Computed values

Q: What does DFT-r2SCAN give for orthorhombic Hf3Ni4Ge4 (hafnium nickel germanide) [Immm, #71]?
A: The plasma energy ħω_p is 2.18 eV, the root mean square (RMS) electron velocity on the Fermi surface is 2.81 ×10⁵ m/s, the figure of merit ρ_0λ is 38.0 ×10⁻¹⁶ Ω m², the plasma frequency along the direction where it is lowest is 1.32 eV, the maximum plasma frequency is 2.78 eV and the product of bulk resistivity and mean free path (ρ_0λ) along the optimal axis is 27.6 ×10⁻¹⁶ Ω m².

Q: What does DFT-r2SCAN give for tetragonal intermetallic YRh4Sn6 [I-42m, #121]?
A: The plasma energy ħω_p is 3.00 eV, the root mean square (RMS) electron velocity on the Fermi surface is 3.97 ×10⁵ m/s, the figure of merit ρ_0λ is 23.9 ×10⁻¹⁶ Ω m², the plasma frequency along the direction where it is lowest is 2.50 eV, the maximum plasma frequency is 3.22 eV and the product of bulk resistivity and mean free path (ρ_0λ) along the optimal axis is 21.2 ×10⁻¹⁶ Ω m².

Q: What does DFT-r2SCAN give for orthorhombic MoMn2P (molybdenum manganese phosphide) [Cmcm, #63]?
A: The plasma energy ħω_p is 2.33 eV, the root mean square (RMS) electron velocity on the Fermi surface is 2.08 ×10⁵ m/s, the figure of merit ρ_0λ is 20.8 ×10⁻¹⁶ Ω m², the plasma frequency along the direction where it is lowest is 1.39 eV, the maximum plasma frequency is 3.03 eV and the product of bulk resistivity and mean free path (ρ_0λ) along the optimal axis is 14.1 ×10⁻¹⁶ Ω m².

Task: estimate the DFT-r2SCAN result for tetragonal intermetallic Ti2TaFe3 [P4/mmm, #123].
Answer: plasma energy ħω_p 3.55 eV, root mean square (RMS) electron velocity on the Fermi surface 3.72 ×10⁵ m/s, figure of merit ρ_0λ 15.7 ×10⁻¹⁶ Ω m², plasma frequency along the direction where it is lowest 1.88 eV, maximum plasma frequency 4.13 eV and product of bulk resistivity and mean free path (ρ_0λ) along the optimal axis 11.6 ×10⁻¹⁶ Ω m²

Q: What does DFT-r2SCAN give for HfSiP [P4/nmm]?
A: The plasma energy ħω_p is 5.44 eV, the root mean square (RMS) electron velocity on the Fermi surface is 8.25 ×10⁵ m/s, the figure of merit ρ_0λ is 14.5 ×10⁻¹⁶ Ω m², the plasma frequency along the direction where it is lowest is 2.59 eV, the maximum plasma frequency is 6.41 eV and the product of bulk resistivity and mean free path (ρ_0λ) along the optimal axis is 10.7 ×10⁻¹⁶ Ω m².

Task: estimate the DFT-r2SCAN result for monoclinic Y6NiSe5 (yttrium nickel selenide) [C2/m, #12].
Answer: plasma energy ħω_p 1.44 eV, root mean square (RMS) electron velocity on the Fermi surface 2.63 ×10⁵ m/s, figure of merit ρ_0λ 67.2 ×10⁻¹⁶ Ω m², plasma frequency along the direction where it is lowest 1.28 eV, maximum plasma frequency 1.60 eV and product of bulk resistivity and mean free path (ρ_0λ) along the optimal axis 53.3 ×10⁻¹⁶ Ω m²

Q: What does DFT-r2SCAN give for Ca2AlGe2 [P4/mbm]?
A: The plasma energy ħω_p is 3.61 eV, the root mean square (RMS) electron velocity on the Fermi surface is 5.20 ×10⁵ m/s, the figure of merit ρ_0λ is 21.5 ×10⁻¹⁶ Ω m², the plasma frequency along the direction where it is lowest is 3.23 eV, the maximum plasma frequency is 3.78 eV and the product of bulk resistivity and mean free path (ρ_0λ) along the optimal axis is 20.5 ×10⁻¹⁶ Ω m².

Q: What does r2SCAN+rVV10 give for orthorhombic Ag3PtCl8 (silver platinum chloride) [C222, #21]?
A: The plasma energy ħω_p is 1.63 eV, the root mean square (RMS) electron velocity on the Fermi surface is 2.07 ×10⁵ m/s, the figure of merit ρ_0λ is 58.0 ×10⁻¹⁶ Ω m², the plasma frequency along the direction where it is lowest is 0.26 eV, the maximum plasma frequency is 2.11 eV and the product of bulk resistivity and mean free path (ρ_0λ) along the optimal axis is 37.1 ×10⁻¹⁶ Ω m².

Task: estimate the DFT-r2SCAN result for orthorhombic CaRhGe3 (calcium rhodium germanide) [Cmmm, #65].
Answer: plasma energy ħω_p 4.24 eV, root mean square (RMS) electron velocity on the Fermi surface 5.88 ×10⁵ m/s, figure of merit ρ_0λ 16.8 ×10⁻¹⁶ Ω m², plasma frequency along the direction where it is lowest 3.15 eV, maximum plasma frequency 5.20 eV and product of bulk resistivity and mean free path (ρ_0λ) along the optimal axis 11.6 ×10⁻¹⁶ Ω m²

Task: estimate the DFT-r2SCAN result for monoclinic Zr8Bi2S (zirconium bismuth sulfide) [C2/m, #12].
Answer: plasma energy ħω_p 2.37 eV, root mean square (RMS) electron velocity on the Fermi surface 2.78 ×10⁵ m/s, figure of merit ρ_0λ 26.5 ×10⁻¹⁶ Ω m², plasma frequency along the direction where it is lowest 1.78 eV, maximum plasma frequency 2.92 eV and product of bulk resistivity and mean free path (ρ_0λ) along the optimal axis 19.3 ×10⁻¹⁶ Ω m²

Task: estimate the DFT-r2SCAN result for orthorhombic Pd14CuGe (palladium copper germanide) [Amm2, #38].
Answer: plasma energy ħω_p 3.35 eV, root mean square (RMS) electron velocity on the Fermi surface 2.36 ×10⁵ m/s, figure of merit ρ_0λ 12.3 ×10⁻¹⁶ Ω m², plasma frequency along the direction where it is lowest 2.58 eV, maximum plasma frequency 3.89 eV and product of bulk resistivity and mean free path (ρ_0λ) along the optimal axis 9.15 ×10⁻¹⁶ Ω m²

Task: estimate the DFT-r2SCAN result for tetragonal Ti2CuH2 (titanium copper hydride) [I4/mmm, #139].
Answer: plasma energy ħω_p 2.99 eV, root mean square (RMS) electron velocity on the Fermi surface 2.64 ×10⁵ m/s, figure of merit ρ_0λ 16.0 ×10⁻¹⁶ Ω m², plasma frequency along the direction where it is lowest 2.21 eV, maximum plasma frequency 3.31 eV and product of bulk resistivity and mean free path (ρ_0λ) along the optimal axis 13.1 ×10⁻¹⁶ Ω m²

Q: What does DFT-r2SCAN give for tetragonal intermetallic Zr2NbIr9 [P4/mmm, #123]?
A: The plasma energy ħω_p is 5.50 eV, the root mean square (RMS) electron velocity on the Fermi surface is 5.93 ×10⁵ m/s, the figure of merit ρ_0λ is 10.4 ×10⁻¹⁶ Ω m², the plasma frequency along the direction where it is lowest is 5.24 eV, the maximum plasma frequency is 5.62 eV and the product of bulk resistivity and mean free path (ρ_0λ) along the optimal axis is 9.85 ×10⁻¹⁶ Ω m².

Q: What does DFT-r2SCAN give for Zr3Pd2PtGa3 [P-6]?
A: The plasma energy ħω_p is 1.61 eV, the root mean square (RMS) electron velocity on the Fermi surface is 2.04 ×10⁵ m/s, the figure of merit ρ_0λ is 43.1 ×10⁻¹⁶ Ω m², the plasma frequency along the direction where it is lowest is 1.09 eV, the maximum plasma frequency is 2.33 eV and the product of bulk resistivity and mean free path (ρ_0λ) along the optimal axis is 23.5 ×10⁻¹⁶ Ω m².

Task: estimate the DFT-r2SCAN result for hexagonal intermetallic TbPtIn [P-62m, #189].
Answer: plasma energy ħω_p 3.77 eV, root mean square (RMS) electron velocity on the Fermi surface 3.70 ×10⁵ m/s, figure of merit ρ_0λ 15.9 ×10⁻¹⁶ Ω m², plasma frequency along the direction where it is lowest 3.16 eV, maximum plasma frequency 4.76 eV and product of bulk resistivity and mean free path (ρ_0λ) along the optimal axis 9.61 ×10⁻¹⁶ Ω m²

Task: estimate the DFT-r2SCAN result for tetragonal intermetallic Pd3CuAl2 [P4/mmm, #123].
Answer: plasma energy ħω_p 6.82 eV, root mean square (RMS) electron velocity on the Fermi surface 8.53 ×10⁵ m/s, figure of merit ρ_0λ 9.38 ×10⁻¹⁶ Ω m², plasma frequency along the direction where it is lowest 6.65 eV, maximum plasma frequency 6.90 eV and product of bulk resistivity and mean free path (ρ_0λ) along the optimal axis 9.19 ×10⁻¹⁶ Ω m²